Computed values

Formula, Space group, Functional, Remark, Result
In₂AlLaO₆, "R3̄, #148", AM05, -, "volume of the unit cell (hexagonal axes, Z = 3) 422.0 Å³"
In₂YCsI₅Br, "P1, #1", r²SCAN, -, volume of the unit cell 485.6 Å³; number of atoms in the cell 10
ZnMg₃O₄, "Pmn2₁, #31", r²SCAN, -, volume of the unit cell 188.8 Å³; number of formula units Z 2
YKO₂, "P6₃/mmc, #194", PET-OMat-S+D3(BJ) (machine-learned potential), -, volume of the unit cell (8 atoms) 127.4 Å³
Sr2LaNbN4, P-421c, r²SCAN, -, volume of the unit cell (Z = 2) 276.5 Å³; volume per atom 17.28 Å³
SnTl₂Cl₆, "Fm3̄m, #225", r²SCAN, -, volume of the unit cell (Z = 4) 1007 Å³; volume per atom 27.97 Å³
Al₃ScO₆, "Ia3̄, #206", r²SCAN, -, volume of the unit cell 763.2 Å³; number of formula units Z 8
Al₃InPSb₃, "R3m, #160", PBEsol, -, volume of the unit cell (hexagonal axes) 675.6 Å³; number of atoms in the cell 24; volume per atom 28.15 Å³
RuMo₃CN₃, "P3m1, #156", r2SCAN+rVV10, -, volume of the unit cell 80.55 Å³; number of formula units Z 1
CsHS, I4/m, r²SCAN, -, volume of the unit cell 631.8 Å³; number of formula units Z 8
Sr₂BN₂Cl, "R3̄m, #166", PBEsol, -, "volume of the unit cell (hexagonal axes, 18 atoms) 364.4 Å³; volume per atom 20.24 Å³"
MgZn3Zr4Rh4, I4mm, PET-OMat-S (machine-learned potential), -, volume of the unit cell 409.7 Å³; number of formula units Z 2
Ag₃Ta, "Pm3̄m, #221", MS2, -, volume of the unit cell 68.94 Å³; number of formula units Z 1
PdTiRb₂As₂, "P4̄m2, #115", r2SCAN+rVV10, -, volume of the unit cell (6 atoms) 153.6 Å³; volume per atom 25.60 Å³
TiAl2Si, Cmcm, PET-MAD-S 1.6 (machine-learned potential), -, volume of the unit cell (16 atoms) 244.9 Å³
BiSbTe₃, "Cc, #9", revTPSS, -, volume of the unit cell (Z = 4) 661.1 Å³
NbNaN₂, "P2₁/c, #14", r²SCAN, -, volume of the unit cell (16 atoms) 197.0 Å³
SnInPt₃, "R3̄m, #166", r²SCAN, -, "volume of the unit cell (hexagonal axes, Z = 6) 578.4 Å³"
beta-Sb₂Te₃, "C2/m, #12", SevenNet-l3i5+D3(BJ) (machine-learned potential), doubtful: it relaxed to a cell whose proportions differ from the given one's by over 8%, volume of the unit cell (Z = 4) 612.2 Å³
Mn6BP, C2, r²SCAN, -, volume of the unit cell (Z = 4) 371.2 Å³; volume per atom 11.60 Å³
Sn₂MgS₂Se, "I4/mmm, #139", PET-OMAD-S (machine-learned potential), -, volume of the unit cell (Z = 2) 273.3 Å³
SnPbO₂, "R3m, #160", PBE, -, volume of the unit cell (hexagonal axes) 228.0 Å³; number of atoms in the cell 12
Ga₂Y, "P6/mmm, #191", PET-MAD-S 1.6 (machine-learned potential), -, volume of the unit cell 62.06 Å³; number of formula units Z 1
Pb2Al2O5, Immm, r²SCAN, -, volume of the unit cell 369.4 Å³; number of formula units Z 2; volume per atom 20.52 Å³